Task: estimate the band alignment (HSE06, as a correction to r²SCAN+rVV10) result for the (10-14) surface plane of thallium terbium selenide (TlTbSe2) (R-3m) (against: GaAs) (remark: 4f levels left out).
Answer: E_CBM − E_CBM(GaAs) at the HSE06 level 1.29 eV, E_v(GaAs) − E_v at the HSE06 level -1.00 eV and minimum band offset relative to GaAs (HSE06) -1.00 eV